First-principles data

BaMg3TiN4 (Cm), titanium vacancy (V_Ti) | r2SCAN with HSE06 band edges (remark: further charges may be stable) | ZPL energy for electron capture by the -2 charge state 1.72 eV | structural relaxation energy after a defect of charge -2 captures an electron 0.54 eV | mean energy of the phonons coupled to electron capture by a center of charge -2 46 meV | Huang–Rhys factor (lower bound) for electron capture in the -2 charge state 11.8 | classical barrier height Eb for radiationless electron capture at defect charge -2 0.64 eV | luminescence band maximum for radiative capture of an electron by the defect with charge -2 1.18 eV
B2AsP (P-4m2), arsenic vacancy (V_As) | r2SCAN with HSE06 band edges (remark: further charges may be stable) | ZPL energy for electron capture by the +1 charge state 0.99 eV | structural relaxation energy after a defect of charge +1 captures an electron 0.07 eV | luminescence band maximum for radiative capture of an electron by the defect with charge +1 0.93 eV | luminescence band width at room temperature for capture of an electron by the defect with charge +1 0.14 eV
Ba3SrZn2W2O12 (R3m), lanthanum substituting for strontium (La_Sr) | r2SCAN with HSE06 band edges (remark: further charges may be stable) | no-phonon line energy for hole trapping by the defect in charge state 0 3.80 eV | E_rel (h⁺ capture at q = 0) 0.92 eV | avg. phonon energy (h⁺ capture at q = 0) 74 meV | Huang–Rhys factor (lower bound) for hole capture in the 0 charge state 12.5 | crossing-point barrier for nonradiative multiphonon hole capture by the center in charge state 0 2.26 eV | luminescence band maximum for radiative capture of a hole by the defect with charge 0 2.88 eV
BiSnSbO6 (P-31c), niobium substituting for tin (Nb_Sn) | r2SCAN with HSE06 band edges | no-phonon line energy for hole trapping by the defect in charge state 0 2.47 eV | E_rel (h⁺ capture at q = 0) 0.82 eV | avg. phonon energy (h⁺ capture at q = 0) 67 meV | Huang–Rhys factor (lower bound) for hole capture in the 0 charge state 12.3 | luminescence band maximum for radiative capture of a hole by the defect with charge 0 1.64 eV
zinc-blende indium arsenide, arsenic-on-indium antisite defect (As_In) | r2SCAN+rVV10 with HSE06 band edges (remark: further charges may be stable) | ZPL energy for electron capture by the +2 charge state 0.27 eV | structural relaxation energy after a defect of charge +2 captures an electron 0.17 eV | mean energy of the phonons coupled to electron capture by a center of charge +2 21 meV | Huang–Rhys factor (lower bound) for electron capture in the +2 charge state 8.0 | classical barrier height Eb for radiationless electron capture at defect charge +2 0.02 eV
La2Ti2O7 (P21), interstitial H | hybrid DFT (HSE06) | no-phonon line energy for hole trapping by the defect in charge state 0 4.04 eV | E_rel (h⁺ capture at q = 0) 0.97 eV | avg. phonon energy (h⁺ capture at q = 0) 84 meV | Huang–Rhys factor (lower bound) for hole capture in the 0 charge state 11.5 | crossing-point barrier for nonradiative multiphonon hole capture by the center in charge state 0 2.44 eV | luminescence band maximum for radiative capture of a hole by the defect with charge 0 3.07 eV
Li7TaO6 (R3), Cl on O's site, site 9b at 0.06 0.35 0.93 | r2SCAN with HSE06 band edges (remark: further charges may be stable) | no-phonon line energy for hole trapping by the defect in charge state 0 5.20 eV | E_rel (h⁺ capture at q = 0) 1.14 eV | avg. phonon energy (h⁺ capture at q = 0) 83 meV | Huang–Rhys factor (lower bound) for hole capture in the 0 charge state 13.7 | luminescence band maximum for radiative capture of a hole by the defect with charge 0 4.07 eV
CuGaTeS (Cc), silicon substituting for gallium (Si_Ga) | r2SCAN with HSE06 band edges | no-phonon line energy for hole trapping by the defect in charge state 0 1.44 eV | E_rel (h⁺ capture at q = 0) 0.49 eV | avg. phonon energy (h⁺ capture at q = 0) 23 meV | Huang–Rhys factor (lower bound) for hole capture in the 0 charge state 20.8 | crossing-point barrier for nonradiative multiphonon hole capture by the center in charge state 0 0.46 eV | luminescence band maximum for radiative capture of a hole by the defect with charge 0 0.95 eV